Simulation summary

| compound | space group | functional | result |
|---|---|---|---|
| ScAl<sub>3</sub>N<sub>4</sub> | Cm, no. 8 | GGA-PBEsol | cell volume (16 atoms) 181.5 Å³ |
| AuPd<sub>5</sub>Sn<sub>6</sub> | P-3m1, no. 164 | GGA-PBEsol | cell volume (Z = 1) 241.6 Å³; volume per atom 20.13 Å³ |
| tialite (dialuminium titanium pentaoxide) | - | MACE-MPA-0 (machine-learned potential) | cell volume 335.6 Å³; number of atoms in the cell 32 |
| Cs<sub>2</sub>RbScF<sub>6</sub> | Fm-3m, no. 225 | r²SCAN | cell volume 823.1 Å³; number of atoms in the cell 40 |
| gray selenium (Se) | - | revPBE+D3(BJ) | cell volume 69.76 Å³; number of atoms in the cell 3 |
| lead bromoiodide | P-3m1, no. 164 | r2SCAN+rVV10 | cell volume (6 atoms) 231.5 Å³ |
| Ba<sub>2</sub>MgAlTe<sub>5</sub> | Cmc2<sub>1</sub>, no. 36 | r2SCAN+rVV10 | cell volume (36 atoms) 1230 Å³ |
| Rb<sub>3</sub>Pd<sub>2</sub>H<sub>3</sub> | I4/mmm, no. 139 | r²SCAN | cell volume 366.7 Å³; number of atoms in the cell 16 |
| InGaMgO4 | R3m | MACE-MPA-0+D3(BJ) (machine-learned potential) | cell volume (hexagonal axes, Z = 3) 248.6 Å³ |
| rock-salt indium mononitride | - | PET-OMAD-S (machine-learned potential) | cell volume (Z = 4) 100.6 Å³ |
| AuBiF<sub>4</sub> | Cmmm, no. 65 | r2SCAN+D3(BJ) | cell volume 223.8 Å³; number of formula units Z 2 |
| TiPtAu | P4/nmm, no. 129 | DFT-LDA | cell volume 93.23 Å³; number of formula units Z 2; volume per atom 15.54 Å³ |
| MoRhAl<sub>2</sub> | P4/mmm, no. 123 | GGA-PBEsol | cell volume (4 atoms) 56.08 Å³ |
| Cs2MoOF5 | I4mm | DFT-LDA | cell volume 327.8 Å³; number of formula units Z 2 |
| Cs2NaYbCl6 | Fm-3m | GGA-PBEsol | cell volume (Z = 4) 1182 Å³ |
| Ni<sub>4</sub>PdPt | C2/m, no. 12 | r²SCAN | cell volume 146.8 Å³; number of formula units Z 2 |